Calculated properties

We ran r²SCAN+rVV10 on NbOF3 (I-4) and found that its mass per unit volume is 4.11 g/cm³ and its cohesive energy (E_coh) is 5.71 eV per atom. We ran r²SCAN+rVV10 on trigonal SnTl2F6 (P-3m1, #164) and found that its mass per unit volume is 7.27 g/cm³, its decomposition energy (negative if stable) is -67 meV/atom and its cohesive energy (E_coh) is 3.99 eV per atom. We ran DFT-r2SCAN on tetragonal CeOF (P4/nmm, #129) and found that its mass per unit volume is 6.23 g/cm³, its decomposition energy (negative if stable) is -49 meV/atom and its cohesive energy (E_coh) is 6.65 eV per atom. We ran DFT-r2SCAN on orthorhombic SrS3 (Aea2, #41) and found that its mass per unit volume is 3.03 g/cm³ and its decomposition energy (negative if stable) is 33 meV/atom. When cubic InWTi2 (Fm-3m, #225) is calculated with DFT-r2SCAN, the mass per unit volume is 9.58 g/cm³, the cohesive energy (E_coh) is 5.05 eV per atom and the density of states at the Fermi level is 0.71 per eV per atom. When orthorhombic Sr(OH)2·2H2O (Aea2, #41) is calculated with r²SCAN+rVV10, the mass per unit volume is 2.52 g/cm³, the decomposition energy (negative if stable) is 75 meV/atom and the cohesive energy (E_coh) is 3.93 eV per atom. When trigonal Al2NbTi3 (P-3m1, #164) is calculated with DFT-PBE, the mass per unit volume is 4.81 g/cm³, the decomposition energy (negative if stable) is -6 meV/atom, the cohesive energy (E_coh) is 5.27 eV per atom and the density of states at the Fermi level is 1.06 per eV per atom. We ran DFT-r2SCAN on YbTl3 (Pm-3m) and found that its mass per unit volume is 12.06 g/cm³, its decomposition energy (negative if stable) is -17 meV/atom, its cohesive energy (E_coh) is 2.36 eV per atom and its density of states at the Fermi level is 0.65 per eV per atom. We ran DFT-r2SCAN on Li2AuSb (F-43m) and found that its mass per unit volume is 7.85 g/cm³, its decomposition energy (negative if stable) is 6 meV/atom, its cohesive energy (E_coh) is 2.86 eV per atom and its density of states at the Fermi level is 0.05 per eV per atom. We ran DFT-PBEsol on trigonal CuRh (P3m1, #156) and found that its mass per unit volume is 10.94 g/cm³, its average nearest-neighbor distance ⟨dNN⟩ is 2.561 Å, its lattice parameter along the a axis is 2.632 Å, its unit-cell edge length c is 8.425 Å and its mean distance between the rhodium site and the 12 closest atoms is 2.633 Å. We ran DFT-r2SCAN on orthorhombic MnThGe2 (Cmcm, #63) and found that its mass per unit volume is 8.81 g/cm³, its decomposition energy (negative if stable) is 70 meV/atom, its cohesive energy (E_coh) is 4.79 eV per atom and its density of states at the Fermi level is 0.53 per eV per atom. We ran DFT-r2SCAN on tetragonal NbO5P (P4/n, #85) and found that its mass per unit volume is 4.00 g/cm³ and its cohesive energy (E_coh) is 6.12 eV per atom. When tetragonal HfSiSe (P4/nmm, #129) is calculated with DFT-r2SCAN, the mass per unit volume is 8.20 g/cm³, the decomposition energy (negative if stable) is -36 meV/atom, the cohesive energy (E_coh) is 5.62 eV per atom and the density of states at the Fermi level is 0.17 per eV per atom. In experiments on it, the density is 8.65 g/cm³ (tetragonal, X-ray density). When trigonal Rb2GeF6 (P-3m1, #164) is calculated with r²SCAN+rVV10, the mass per unit volume is 4.38 g/cm³, the decomposition energy (negative if stable) is -69 meV/atom and the cohesive energy (E_coh) is 4.28 eV per atom. We ran DFT-PBE on triclinic AgK2BSe4 (P-1, #2) and found that its mass per unit volume is 3.03 g/cm³, its decomposition energy (negative if stable) is 18 meV/atom and its cohesive energy (E_coh) is 3.22 eV per atom. When scheelite NbLuO4 (I41/a, #88) is calculated with r²SCAN+rVV10, the mass per unit volume is 7.82 g/cm³, the decomposition energy (negative if stable) is -109 meV/atom and the cohesive energy (E_coh) is 7.27 eV per atom. When CsTl3(CO3)Cl2 (Pm) is calculated with r²SCAN+rVV10, the mass per unit volume is 6.02 g/cm³ and the cohesive energy (E_coh) is 4.08 eV per atom. We ran DFT-r2SCAN on half-Heusler IrHfSb and found that its mass per unit volume is 13.09 g/cm³ and its cohesive energy (E_coh) is 6.39 eV per atom. We ran DFT-PBE on hexagonal BiCuCa (P63mc, #186) and found that its mass per unit volume is 7.08 g/cm³, its decomposition energy (negative if stable) is 39 meV/atom, its cohesive energy (E_coh) is 3.14 eV per atom and its density of states at the Fermi level is 0.05 per eV per atom. When RbMg2Zn2As3 (R-3m) is calculated with DFT-r2SCAN, the mass per unit volume is 4.21 g/cm³, the decomposition energy (negative if stable) is -27 meV/atom and the cohesive energy (E_coh) is 2.60 eV per atom. When α-CoV2O6 (C2/m) is calculated with DFT-r2SCAN, the mass per unit volume is 4.23 g/cm³ and the cohesive energy (E_coh) is 5.70 eV per atom. When rhombohedral PdGeS (R3, #146) is calculated with DFT-r2SCAN, the mass per unit volume is 6.77 g/cm³, the decomposition energy (negative if stable) is 7 meV/atom and the cohesive energy (E_coh) is 4.13 eV per atom. We ran PBE+U on FeVO4 (F-43m) and found that its mass per unit volume is 2.00 g/cm³. Experimentally, FeVO4 (P-1) has a density of 3650 kg/m³. When tetragonal TiSrN2 (P4/nmm, #129) is calculated with DFT-r2SCAN, the mass per unit volume is 4.68 g/cm³, the decomposition energy (negative if stable) is -136 meV/atom and the cohesive energy (E_coh) is 5.62 eV per atom. We ran DFT-r2SCAN on orthorhombic NiCaSi (Pnma, #62) and found that its mass per unit volume is 4.15 g/cm³, its decomposition energy (negative if stable) is 84 meV/atom, its cohesive energy (E_coh) is 4.31 eV per atom and its density of states at the Fermi level is 0.58 per eV per atom. We ran r²SCAN+rVV10 on orthorhombic ScMn2RbTe4 (Cmme, #67) and found that its mass per unit volume is 4.17 g/cm³, its decomposition energy (negative if stable) is 171 meV/atom and its cohesive energy (E_coh) is 3.62 eV per atom. We ran DFT-PBE on trigonal GaSi2Se (P-3m1, #164) and found that its mass per unit volume is 3.46 g/cm³, its decomposition energy (negative if stable) is 3 meV/atom and its cohesive energy (E_coh) is 3.88 eV per atom. When monoclinic UCN (C2/m, #12) is calculated with DFT-r2SCAN, the mass per unit volume is 10.94 g/cm³, the decomposition energy (negative if stable) is 81 meV/atom, the cohesive energy (E_coh) is 6.89 eV per atom and the density of states at the Fermi level is 0.49 per eV per atom. When rhombohedral IrMnHf2 (R-3m, #166) is calculated with DFT-r2SCAN, the mass per unit volume is 14.30 g/cm³, the cohesive energy (E_coh) is 6.33 eV per atom and the density of states at the Fermi level is 0.54 per eV per atom. When Ca4Y2Th2Te11 (P-3m1) is calculated with r²SCAN+rVV10, the mass per unit volume is 5.47 g/cm³, the decomposition energy (negative if stable) is 47 meV/atom and the cohesive energy (E_coh) is 4.71 eV per atom. When monoclinic ScZn2KTe4 (C2/m, #12) is calculated with DFT-r2SCAN, the mass per unit volume is 4.67 g/cm³ and the cohesive energy (E_coh) is 3.09 eV per atom. We ran r²SCAN+rVV10 on trigonal La2TeI2 (P-3m1, #164) and found that its mass per unit volume is 5.66 g/cm³, its decomposition energy (negative if stable) is -3 meV/atom, its cohesive energy (E_coh) is 4.51 eV per atom and its density of states at the Fermi level is 0.54 per eV per atom.